First-principles data

PBE gives trigonal CuNiTe2 (#164) a unit cell volume (4 atoms) of 78.90 Å³ and a volume per atom of 19.73 Å³.
r2SCAN+rVV10 predicts that tetragonal Ba2CaO2I2 (#139) has a unit cell volume of 375.1 Å³ and a number of formula units Z of 2.
PET-OMat-S (machine-learned potential) predicts that baddeleyite-type TiO2 (#14) has a unit cell volume of 119.7 Å³ and a number of atoms in the cell of 12.
r2SCAN+SOC predicts that monoclinic Ag4Sn (#12) has a cell volume of 184.5 Å³ and a number of formula units Z of 2.
PBEsol predicts that tetragonal FePtPdNi5 (#123) has a cell volume of 93.79 Å³ and a number of formula units Z of 1.
PET-MAD-S 1.6 (machine-learned potential) gives tetragonal Pb2SnSiSb4 (#82) a unit cell volume (16 atoms) of 448.7 Å³.
r²SCAN gives rhombohedral RbBiS2 (#160) a cell volume (hexagonal axes, 12 atoms) of 347.7 Å³ and a volume per atom of 28.98 Å³.
PBEsol predicts that gamma TiAl has a cell volume (Z = 1) of 31.55 Å³ and a volume per atom of 15.78 Å³.
PBEsol gives trigonal Ti3NbGa2N2 (#156) a volume of the conventional unit cell (Z = 1) of 103.6 Å³.
PET-OMat-S (machine-learned potential) gives Ni6Ga2Cd (C2/m) a conventional cell volume (Z = 2) of 225.8 Å³ and a volume per atom of 12.54 Å³.
LDA gives rhombohedral Sb2SeTe2 (#160) a unit-cell volume (hexagonal axes) of 438.6 Å³ and a number of formula units Z of 3.
HISS predicts that cubic TaRhAgCu (#216) has a cell volume (16 atoms) of 240.6 Å³ and a volume per atom of 15.04 Å³.
PBEsol+D3(BJ) gives orthorhombic InGaAsSb (#25) a volume of the conventional unit cell of 109.8 Å³ and a number of formula units Z of 1.
r²SCAN predicts that D03 Mn3Si has a cell volume of 173.0 Å³ and a number of atoms in the cell of 16.
PBEsol predicts that WPtAu (I4mm) has a cell volume (6 atoms) of 94.37 Å³.
HSE06 predicts that orthorhombic Ca2Mg2SnGe (#74) has a unit cell volume of 618.8 Å³, a number of formula units Z of 4 and a volume per atom of 25.78 Å³.
PBEsol predicts that rhombohedral ScInAlGaO6 (#146) has a conventional cell volume (hexagonal axes) of 313.1 Å³ and a number of atoms in the cell of 30.
optB86b-vdW gives defect chalcopyrite ZnGa2S4 (#82) a unit-cell volume (Z = 2) of 291.3 Å³.
r²SCAN gives trigonal Mg5ZnSe5Te (#143) a volume of the unit cell of 320.5 Å³, a number of formula units Z of 1 and a volume per atom of 26.71 Å³.
PET-OMat-S (machine-learned potential) predicts that Ba2RuTaO6 (P4/mmm) has a volume of the conventional unit cell (10 atoms) of 137.7 Å³.
r²SCAN predicts that rhombohedral Rb2Li11Se6 (#160) has a unit-cell volume (hexagonal axes) of 1341 Å³ and a number of atoms in the cell of 57.
Stillinger-Weber (force field) predicts that monoclinic Zn5S3Te2 (#5) has a unit cell volume of 466.9 Å³, a number of formula units Z of 2 and a volume per atom of 23.35 Å³.
MACE-MPA-0 (machine-learned potential) predicts that Sr2ZrRuO6 (P4/mmm) (remark: not the ground state) has a unit-cell volume of 137.8 Å³ and a number of formula units Z of 1.
MACE-MPA-0 (machine-learned potential) gives rock-salt ScS a unit cell volume of 140.9 Å³ and a number of formula units Z of 4.